Calculated properties

crystal & symmetry & system & theory & remark & result \\
\hline
half-Heusler CoTiSb & - & +1.2% biaxial strain in the (001) plane & rVV10 & - & average volume per atom 18 Å³/atom \\
ThCuCsSe3 & Cmcm, #63 & - & r2SCAN+rVV10 & - & crystallographic density Dx 6.11 g cm⁻³; atomization energy per atom 4.79 eV/atom \\
Cu4SrBaAs4 & P4mm, #99 & - & DFT-r2SCAN & - & crystallographic density Dx 6.72 g cm⁻³; energy relative to the most stable decomposition products 12 meV atom⁻¹; atomization energy per atom 3.69 eV/atom; total density of states (TDOS) at EF 0.35 per eV per atom \\
Al2HgTe4 & I-4, #82 & - & r2SCAN+rVV10 & - & formation energy per atom -0.5 eV/atom \\
La2AgAl & Fm-3m & - & DFT-PBE & - & net spin moment 0.0 μ_B/atom \\
C–Ge pair in Ga30In6N36 & - & - & VASP (PBE+U) & - & trap energy measured from the top of the valence band 0.3574 eV; log₁₀ of the hole capture coefficient Cp -6.56 cm³/s; DLTS peak position 170 K; emitted photon energy hν 1.95 eV \\
Ge11Si & Cm, #8 & -1% biaxial strain in the (010) plane & DFT-PBEsol & - & strain energy Es 2.427 meV atom⁻¹; average in-plane normal stress (+ tensile, − compressive) -1.682 GPa \\
anti-La2O3-type Mg3N2 & - & - & DFT-r2SCAN & without LO-TO splitting & highest optical phonon frequency at Γ 545 cm⁻¹ \\